Calculated properties

DFT-r2SCAN predicts that LiMg₄Os₂H₁₃ (P6₃/mmc) has a cell volume per atom of 8.8 A^3/atom.